r2SCAN gives the (110) surface of LiAgZn4Al2O8 [Pm] a surface energy per unit area of 0.9 J m⁻².
r2SCAN gives the (100) surface of Li2Nd2Si3 [Cmcm] (ending in Li2Nd2Si3 over Li2Nd2Si3) a surface energy per unit area of 1.3 J m⁻².
r2SCAN predicts that the (001) surface of CsPb3O6 [Cmcm] has a surface energy per unit area of 0.2 J m⁻².
r2SCAN predicts that the (001) surface of Zr2GeAs3 [P-4m2] has a surface energy per unit area of 0.8 J m⁻².
r2SCAN gives the intermetallic LiGa2Al(210) surface [P4/mmm] a surface energy per unit area of 0.8 J m⁻².
r2SCAN gives a (10-2)-oriented surface of metaboric acid (HBO2) [P21] a surface energy per unit area of 0.3 J m⁻².
r²SCAN+rVV10 predicts that a (110)-oriented surface of bismuth oxyselenide (Bi2O2Se) [C2/c] (top layer Se, then Bi) has a surface energy per unit area of 0.3 J m⁻².
r2SCAN gives a (100)-oriented surface of tantalum phosphide Ta2P [Pnnm] (top layer P, then Ta) a surface energy per unit area of 2.2 J m⁻².
r2SCAN gives the (010) surface of Sr2YSbO6 [P21/c] (ending in O over O and SrO) a surface energy per unit area of 1.4 J m⁻².
r²SCAN+U+rVV10 gives the (21-31) surface of Sr3Fe3SbSi2O14 [P321] (remark: may be polar) a surface energy per unit area of 1.4 J m⁻².
vdW-DF3-opt2 predicts that a (100)-oriented surface of calcium nickel ruthenium germanide CaNiRuGe2 [I-4m2] (t_film = 6.0 Å) (remark: doubtful: it includes the strain energy of another functional's geometry) has a surface energy per unit area of 1.6 J m⁻².
r2SCAN gives the (120) surface of LiGaS2 [Pna21] a surface energy per unit area of 0.6 J m⁻².
r2SCAN predicts that the LaSiAs3(100) surface [Pna21] (top layer 2 As, then Si) has a surface energy per unit area of 0.6 J m⁻².
r2SCAN gives a (110)-oriented surface of calcium titanium oxide Ca2TiO4 [I4/mmm] (remark: may be polar) a surface energy per unit area of 2.7 J m⁻².
r²SCAN+rVV10 predicts that a (111)-oriented surface of silver copper iodide AgCuI2 [I-42d] has a surface energy per unit area of 0.2 J m⁻².
r2SCAN predicts that the (010) surface of NaZnGe [Imm2] has a surface energy per unit area of 0.5 J m⁻².